Computed values

compound  symmetry  method  result
Co4AgGa5  P4/mmm  DFT-r2SCAN  worst-axis ρ0λ 37.2 ×10⁻¹⁶ Ω m²
MgIr2Ga  P4/mmm  DFT-r2SCAN  worst-axis ρ0λ 11.0 ×10⁻¹⁶ Ω m²
Al3Ga5Sr2  No. 72  DFT-r2SCAN  worst-axis ρ0λ 64.9 ×10⁻¹⁶ Ω m²
AuGeMg2Sr  No. 107  DFT-r2SCAN  worst-axis ρ0λ 21.3 ×10⁻¹⁶ Ω m²
C2GaMn4Si  No. 187  DFT-r2SCAN  worst-axis ρ0λ 29.5 ×10⁻¹⁶ Ω m²
Ti8CN3  C2/m  DFT-r2SCAN  worst-axis ρ0λ 16.3 ×10⁻¹⁶ Ω m²; transport spin polarization Pt 12 %
Sc3Y5  No. 65  DFT-r2SCAN  worst-axis ρ0λ 28.8 ×10⁻¹⁶ Ω m²
Ir3MgY3Zn2  No. 38  DFT-r2SCAN  worst-axis ρ0λ 24.0 ×10⁻¹⁶ Ω m²
AuMg4Sn  No. 62  DFT-r2SCAN  worst-axis ρ0λ 23.2 ×10⁻¹⁶ Ω m²
Y2Rh3Ge5  Ibam  DFT-r2SCAN  worst-axis ρ0λ 32.8 ×10⁻¹⁶ Ω m²; transport spin polarization Pt 3 %
Sr3ZnAs3  Cmce  r2SCAN+rVV10  worst-axis ρ0λ 47.6 ×10⁻¹⁶ Ω m²
BCaGa2Ni2  No. 123  DFT-r2SCAN  worst-axis ρ0λ 31.2 ×10⁻¹⁶ Ω m²
Al3C3Mo2Y4  No. 15  DFT-r2SCAN  worst-axis ρ0λ 54.2 ×10⁻¹⁶ Ω m²
AlMn8Ta3  No. 156  DFT-r2SCAN  worst-axis ρ0λ 50.5 ×10⁻¹⁶ Ω m²
HfPd3Zr  No. 12  DFT-r2SCAN  worst-axis ρ0λ 25.9 ×10⁻¹⁶ Ω m²
ZnGaAl4  Cmcm  DFT-r2SCAN  worst-axis ρ0λ 8.55 ×10⁻¹⁶ Ω m²